Calculated properties

tin antimonide Sn$_3$Sb [P4/mmm] / r²SCAN+rVV10 / shortest Sn–Sb bond length: 3.04 Å / nearest-neighbour spacing d(Sn–Sn): 3.04 Å
thallium iron bromide TlFeBr$_4$ [Pnna] / r²SCAN+U+rVV10 / elastic stiffness C11: 29.7 GPa / elastic stiffness C12: 13.6 GPa / elastic stiffness C13: 10.9 GPa / elastic stiffness C22: 20.7 GPa / elastic stiffness C23: 7.9 GPa / elastic stiffness C33: 26.7 GPa
Ir-Ni-Cu-Al compound Ir$_2$NiCuAl$_2$ [P4mm], -1.2% uniaxial strain along [110] / r2SCAN / theoretical E$_g$: 0.0 eV
barium tantalum nitride BaTaN$_2$ [Cmce] / r2SCAN / hull distance: 82 meV atom⁻¹ / cohesion energy: 6.14 eV/atom / crystal density: 7.65 g/cm^3 / formation enthalpy with spin-orbit coupling: -1.246 eV/atom
Nb3WMo4 [P4/mmm], V substituting for W, 1 in 4 / r2SCAN / density of electronic states g(E) within roughly 0.4 eV on either side of the Fermi level: 0.586 states/eV per atom
HfNbCuSi2 [C2/m] / HSE06 / density of electronic states g(E) within roughly 0.4 eV on either side of the Fermi level: 0.196 states/eV per atom
Cr(110) bonded to trigonal boria-type B$_2$O$_3$(01−11) / r²SCAN+rVV10 with HSE06 band edges / electron injection barrier: 3.28 eV
Cs2PdI4 [P4/mmm], (101) surface / r²SCAN+rVV10 / surface energy σ: 0.2 J/m^2